Calculations on tetragonal ordered InSb0.5P0.5 (P-4m2) with r2SCAN+D3(BJ)-ATM yield a unit cell volume (4 atoms) of 119.4 Å³.
Calculations on cubic BiSnPd4 (F-43m) with PET-MAD-S 1.6 (machine-learned potential) yield a volume of the conventional unit cell of 441.7 Å³ and a number of formula units Z of 4.